Calculated properties

monoclinic MoLuO4 [#15] was studied in vdW-DF (remark: other calculations of this phase find no net moment), where its net moment equals 0.99 μB/formula unit.

La4SiO2 [Cmcm] was studied in r²SCAN (remark: the magnetic order is undecided), where its magnetic moment equals 0.00 μB/formula unit.

Within r²SCAN, L12 Co3Pt is found to have a magnetic moment of 6.30 μB/formula unit.

orthorhombic SnZn2GeN4 [#31] was studied in r2SCANh, where its total spin moment equals 0.00 μB per formula unit.

rhombohedral ZrMnO3 [#161] was studied in LDA+U, where its M_tot per f.u. equals 0.00 μB.

Within r²SCAN, cubic InMoTi2 [#216] is found to have a net moment per formula unit of 0.4 μB.

Within r²SCAN, monoclinic Li2HgHF6 [#12] is found to have a magnetic moment of 0.00 μB/formula unit.

monoclinic Ti3O5 [#12] was studied in r2SCAN+U, where its total magnetic moment per formula unit equals 0.00 μB.

Within r²SCAN, orthorhombic Pt3Co3Ti2 [#47] is found to have a total spin moment per formula unit of 2.69 μB.

Within r2SCAN+rVV10, tetragonal In4SbTe3 [#139] is found to have a total spin moment of 0.00 μB/formula unit.

Within r²SCAN, tetragonal LaPO4 [#88] is found to have a net moment per formula unit of 0.00 μB.

Within r2SCAN+rVV10, AgAuCF6 [P21] is found to have a net magnetic moment of 0.05 μB per formula unit.

tetragonal PdO [#84] was studied in PBE, where its total spin moment equals 0.00 μB/formula unit.

cinnabar-type HgO was studied in r2SCAN+D4, where its net magnetic moment equals 0.00 μB per formula unit.

Within r²SCAN, orthorhombic Cu2RbI3 [#62] is found to have a net moment per formula unit of 0.00 μB.

monoclinic In2Zn3F8 [#12] was studied in r2SCAN+rVV10, where its net moment equals 0.00 μB/formula unit.

TlBiO3 [R3c] was studied in HSE06, where its magnetic moment equals 0.00 μB per formula unit.

monoclinic Cr3Fe3Li4Sb2O16 [#8] was studied in r²SCAN (remark: the magnetic order is undecided), where its net moment equals 0.00 μB/formula unit.

orthorhombic Co2S2O9 [#43] was studied in r²SCAN, where its magnetic moment equals 0.00 μB per formula unit.

Within r²SCAN, MoAs4 [C2/c] is found to have a net moment per formula unit of 0.00 μB.

Within LDA, tetragonal NiCoFe [#107] is found to have a M_tot per f.u. of 4.71 μB.

tetragonal Ni4H3 [#139] was studied in r²SCAN (remark: the magnetic order is undecided), where its magnetic moment per formula unit equals 0.00 μB.

BiMoO4 [Pna21] was studied in HSE06, where its total magnetic moment per formula unit equals 1.00 μB.

Within PBEsol, LaB2O4Cl [C2] is found to have a total magnetic moment per formula unit of 0.00 μB.

Sn24Ge7VTe32 [R3m] was studied in r2SCAN+rVV10 (remark: the magnetic order is undecided), where its magnetic moment per formula unit equals 3.00 μB.

monoclinic Y8As9S7 [#6] was studied in r²SCAN, where its net moment per formula unit equals 0.00 μB.

orthorhombic Rh2W [#63] was studied in PBEsol, where its magnetic moment equals 0.00 μB per formula unit.

Pt3Ni5 [I-4m2] was studied in BEEF-vdW (remark: another spin order may be lower), where its M_tot per f.u. equals 4.90 μB.

Within HSE06, tetragonal ZrPr2O2 [#139] (remark: doubtful: it relaxed to a cell whose proportions differ from the given one's by over 8%; another spin order may be lower) is found to have a net moment of 7.87 μB/formula unit.

Li4MnV3(PO4)4 [Pm] was studied in r2SCAN+U, where its magnetic moment equals 2.00 μB/formula unit.

Within r2SCAN+U, rhombohedral Cr2O3 [#167] is found to have a total spin moment of 0.00 μB/formula unit.

Within r2SCAN+rVV10, monoclinic Mn15Sr8NaSb16 [#8] (remark: the magnetic order is undecided) is found to have a total spin moment per formula unit of 5.01 μB.